Simulation summary

r²SCAN predicts that ErZnIn (P63/mmc) has a bulk modulus B of 74 GPa.
r²SCAN predicts that YNiGa₄ (Cmcm, #63) has a bulk modulus B of 98 GPa.